DFT results

## Ge3Mg2O8 [No. 12], temperature: 300
hybrid DFT (HSE06) results
lattice thermal conductivity along the most conductive direction at 300 K from the Boltzmann transport equation with HSE06: 24.04 W m-1 K-1
average isotopically pure lattice thermal conductivity at 300 K (BTE, HSE06): 19.14 W m-1 K-1
Γ_4ph/Γ_total of heat-carrying modes (300 K, BTE, HSE06): 2.7 %
κ-weighted median phonon MFP (HSE06, BTE, 300 K): 84.1 nm
κL along a at 300 K (HSE06, BTE): 14.30 W m-1 K-1
lattice thermal conductivity along the b axis at 300 K from the Boltzmann transport equation with HSE06: 18.08 W m-1 K-1

## MgO3Zn2 [No. 186], temperature: 300
hybrid DFT (HSE06) results
lattice thermal conductivity along the most conductive direction at 300 K from the Boltzmann transport equation with HSE06: 44.89 W m-1 K-1
average isotopically pure lattice thermal conductivity at 300 K (BTE, HSE06): 42.55 W m-1 K-1
Γ_4ph/Γ_total of heat-carrying modes (300 K, BTE, HSE06): 7.1 %
κ-weighted median phonon MFP (HSE06, BTE, 300 K): 124.2 nm
κL along a at 300 K (HSE06, BTE): 44.89 W m-1 K-1
lattice thermal conductivity along the b axis at 300 K from the Boltzmann transport equation with HSE06: 44.89 W m-1 K-1

## alpha-MnO4S, temperature: 300
hybrid DFT (HSE06) results
remark: without scattering by spins
lattice thermal conductivity along the most conductive direction at 300 K from the Boltzmann transport equation with HSE06: 3.44 W m-1 K-1
average isotopically pure lattice thermal conductivity at 300 K (BTE, HSE06): 2.81 W m-1 K-1
κL along a at 300 K (HSE06, BTE): 3.44 W m-1 K-1
lattice thermal conductivity along the b axis at 300 K from the Boltzmann transport equation with HSE06: 2.52 W m-1 K-1
phonon thermal conductivity along c at 300 K from Boltzmann transport calculations with the HSE06 hybrid functional: 2.46 W m-1 K-1

## Rb2Si4O9 [P-1], temperature: 300
hybrid DFT (HSE06) results
lattice thermal conductivity along the most conductive direction at 300 K from the Boltzmann transport equation with HSE06: 1.42 W m-1 K-1
average isotopically pure lattice thermal conductivity at 300 K (BTE, HSE06): 1.15 W m-1 K-1
Γ_4ph/Γ_total of heat-carrying modes (300 K, BTE, HSE06): 19.1 %
κ-weighted median phonon MFP (HSE06, BTE, 300 K): 6.4 nm
κL along a at 300 K (HSE06, BTE): 1.41 W m-1 K-1
lattice thermal conductivity along the b axis at 300 K from the Boltzmann transport equation with HSE06: 1.36 W m-1 K-1